At the PET-OMat-S (machine-learned potential) level, clinopyroxene FeNaGe2O6 (remark: not the ground state) shows a conventional cell volume (40 atoms) of 489.7 Å³.